DFT results

| Crystal | Symmetry | Theory | Result |
|---|---|---|---|
| Al1 Y1 Zn1 | Imm2 | DFT (PBEsol) | unit cell volume (12 atoms) 238.7 Å³ |
| Ag1 Au1 Ga2 Se4 | I-4 | DFT (r2SCAN) | unit-cell volume 394.9 Å³; number of formula units Z 2 |
| Ir1 La8 Rh3 | Cm | DFT (r2SCAN) | cell volume V 762.5 Å³; number of formula units Z 2 |
| Ba4Ca2Al9 | R3m | DFT (r2SCAN) | unit cell volume (hexagonal axes) 1252 Å³; number of formula units Z 3 |
| 2H-CuInO2 | P6_3/mmc | PBE+D2 | conventional cell volume 111.1 Å³; number of atoms in the cell 8 |
| CdHgTe2 | P3m1 | Stillinger-Weber (force field) | conventional cell volume (4 atoms) 135.4 Å³; volume per atom 33.84 Å³ |
| MnSbS3 | R-3 | rVV10 | cell volume V (hexagonal axes) 634.7 Å³; number of atoms in the cell 30 |
| orthorhombic perovskite CaZrO3 | - | DFT (r2SCAN) | cell volume (20 atoms) 258.0 Å³ |
| Ca3 Ga6 Pt5 | Pmmn | DFT (r2SCAN) | volume of the unit cell 508.2 Å³; number of formula units Z 2 |
| Mg2 N1 Sc6 | Fm-3m | DFT (r2SCAN) | unit-cell volume 762.6 Å³; number of formula units Z 4 |
| BiTaS4 | P2/m | DFT-LDA | cell volume V 131.4 Å³; number of formula units Z 1 |
| C2N2O | Cmce | r2SCAN+D3(BJ) | unit cell volume (Z = 8) 681.9 Å³ |
| YAuTe2 | Imm2 | r2SCAN+rVV10 | cell volume (Z = 2) 233.6 Å³ |
| TaMo2B2 | P4/mbm | PET-OMat-S (machine-learned potential) | volume of the conventional unit cell (10 atoms) 119.0 Å³ |
| Ge4Te3Se4 | P-1 | r2SCAN+rVV10 | unit cell volume 635.8 Å³; number of atoms in the cell 22; volume per atom 28.90 Å³ |
| Cs2InScS4 | P-3m1 | r2SCAN0 | unit-cell volume (Z = 1) 208.9 Å³; volume per atom 26.12 Å³ |